Calculated properties

Calculations on tetragonal H4 Li2 Pt1 [I4/mmm] with PBEsol yield a cell volume V of 129.0 Å³, a number of atoms in the cell of 14 and a volume per atom of 9.213 Å³.